[r2SCAN+rVV10] monoclinic K6AuCl5 in C2/m, no. 12: E_hull = 30 meV atom⁻¹, cohesive energy = 3.25 eV/atom, ρ = 2.70 g cm⁻³, E_form (SOC) = -1.910 eV/atom